| Crystal | Space group | Case | Functional | Result | observed |
|---|---|---|---|---|---|
| CaInSe2 | P4/mmm | - | DFT (PBEsol) | entropy S at T = 298.15 K 168.08 J/(mol K) | - |
| Mg2 P2 Sr1 | P3̄m1 | - | r2SCAN meta-GGA | entropy S at T = 298.15 K 133.75 J/(mol K) | - |
| alpha-quartz silica (SiO2) | - | at a pressure of 3 GPa | DFT (PBEsol) | entropy S at T = 298.15 K 42.06 J/(mol K) | SiO2 (quartz, P3121) at ambient pressure: standard entropy = 41.8 J/(mol K) (298 K, third-law calorimetry) |
| LiBaAs | P-6m2 | - | PET-OMAD-S (machine-learned potential) | entropy S at T = 298.15 K 110.97 J/(mol K) | - |
| B5 N4 Sb1 | I4̄ | - | r2SCAN meta-GGA | entropy S at T = 298.15 K 81.79 J/(mol K) | - |
| Ir1 Pt2 | P3̄m1 | - | PET-OMAD-S (machine-learned potential) | entropy S at T = 298.15 K 114.96 J/(mol K) | - |
| InAlN2 | P3m1 | - | PET-OMAD-S (machine-learned potential) | entropy S at T = 298.15 K 68.84 J/(mol K) | - |
| CaYSe2 | P4/mmm | - | DFT (PBEsol) | entropy S at T = 298.15 K 139.20 J/(mol K) | - |
| MoSi | P4/nmm | - | DFT (PBEsol) | entropy S at T = 298.15 K 44.00 J/(mol K) | - |
| Ca2 S3 Sr1 | P3̄m1 | - | PET-OMAD-S (machine-learned potential) | entropy S at T = 298.15 K 182.88 J/(mol K) | - |
| InPO4 | I41/amd | - | DFT (PBEsol) | entropy S at T = 298.15 K 101.88 J/(mol K); isotropically averaged refractive index n(λ → ∞) 1.864; Δn (n_e − n_o) 0.072 | InPO4 (orthorhombic, Cmcm): refractive index = 1.623 (greatest principal value) |
| B1 Pd1 | P3̄m1 | - | r2SCAN meta-GGA | entropy S at T = 298.15 K 41.86 J/(mol K) | - |
| As3 Be4 Cs1 | P4/mmm | - | DFT (PBEsol) | entropy S at T = 298.15 K 218.08 J/(mol K) | - |
| D019 YMg₃ | - | - | PET-OMAD-S (machine-learned potential) | entropy S at T = 298.15 K 131.32 J/(mol K) | - |
| Ca2 Mg1 Te3 | P3̄m1 | - | PET-OMAD-S (machine-learned potential) | entropy S at T = 298.15 K 239.58 J/(mol K) | - |
| Nb1 W3 | P4/mmm | - | DFT (PBEsol) | entropy S at T = 298.15 K 126.68 J/(mol K) | - |
| β-tellurium trioxide (TeO3) | - | at a pressure of 2 GPa | DFT (PBEsol) | entropy S at T = 298.15 K 65.24 J/(mol K) | TeO3 (R-3c) at ambient pressure: standard entropy = 63.48 J/(mol K) (298 K) |
| tetragonal germanium phosphide (GeP) | - | - | DFT (PBEsol) | entropy S at T = 298.15 K 58.30 J/(mol K) | GeP (C2/m): standard entropy = 63 J/(mol K) (298.15 K) |
| TiRuRhAl | P4mm | - | DFT (PBEsol) | entropy S at T = 298.15 K 102.20 J/(mol K) | - |
| In1 N3 Sc2 | P3̄m1 | - | r2SCAN meta-GGA | entropy S at T = 298.15 K 109.20 J/(mol K) | - |
| N2 Na1 Sb1 | R3̄m | - | PET-OMAD-S (machine-learned potential) | entropy S at T = 298.15 K 76.76 J/(mol K) | - |
| O2 Rb1 Tl1 | R3̄m | - | PET-OMAD-S (machine-learned potential) | entropy S at T = 298.15 K 126.80 J/(mol K) | - |
| ordered Ge₀.₂₅Si₀.₇₅ | P6̄m2 | - | DFT (PBEsol) | entropy S at T = 298.15 K 22.81 J/(mol K) | - |
| anti-CdI2-type dititanium oxide (Ti2O) | - | - | r2SCAN meta-GGA | entropy S at T = 298.15 K 57.18 J/(mol K) | - |